DFT results

Within hybrid DFT (HSE06), monoclinic HfZrN (No. 10) is found to have a unit cell volume of 95.43 Å³, a number of formula units Z of 2 and a volume per atom of 15.90 Å³.

tetragonal CuIn (No. 123) was studied in PW91, where its unit cell volume (2 atoms) equals 35.96 Å³.

cubic MnZn (No. 221) was studied in DFT (r2SCAN) (remark: doubtful), where its unit cell volume equals 28.87 Å³ and its number of formula units Z equals 1.

tetragonal LiCePO (No. 129) was studied in DFT (r2SCAN), where its unit cell volume (Z = 2) equals 129.0 Å³.

monoclinic Re10Ga11Si9 (No. 3) was studied in DFT (r2SCAN), where its unit cell volume equals 410.1 Å³, its number of atoms in the cell equals 30 and its volume per atom equals 13.67 Å³.

Within hybrid DFT (HSE06), Bi2Mo3O12 (P21/c) is found to have a unit cell volume of 989.4 Å³ and a number of formula units Z of 4.

Within SCAN+rVV10, rhombohedral YGaH6 (No. 166) is found to have a unit cell volume (hexagonal axes) of 202.1 Å³ and a number of formula units Z of 3.

cubic ScMoTcRu (No. 216) was studied in DFT (r2SCAN), where its unit cell volume equals 246.7 Å³, its number of formula units Z equals 4 and its volume per atom equals 15.42 Å³.

Within DFT (r2SCAN), hexagonal GdPdAs (No. 186) is found to have a unit cell volume of 122.2 Å³ and a number of formula units Z of 2.

tetragonal FeCuZn6 (No. 123) was studied in DFT (r2SCAN), where its unit cell volume (8 atoms) equals 105.0 Å³ and its volume per atom equals 13.13 Å³.

cubic Rb2GeF6 was studied in PET-MAD-S 1.6 (machine-learned potential), where its unit cell volume equals 614.5 Å³, its number of formula units Z equals 4 and its volume per atom equals 17.07 Å³.

CaSn2O3 (Pnma) was studied in r2SCAN+rVV10, where its unit cell volume equals 429.8 Å³, its number of atoms in the cell equals 24 and its volume per atom equals 17.91 Å³.

Within DFT (r2SCAN), cubic La2MnTiO6 (No. 225) (remark: doubtful) is found to have a unit cell volume of 498.3 Å³, a number of formula units Z of 4 and a volume per atom of 12.46 Å³.

orthorhombic Hg4PbSiP4 (No. 38) was studied in DFT-PBEsol, where its unit cell volume equals 463.6 Å³ and its number of formula units Z equals 2.

orthorhombic SrFe2AsN (No. 63) was studied in DFT (r2SCAN), where its unit cell volume (20 atoms) equals 311.0 Å³ and its volume per atom equals 15.55 Å³.

Within MACE-MPA-0 (machine-learned potential), tetragonal ScSbO4 (No. 88) is found to have a unit cell volume (Z = 4) of 276.9 Å³.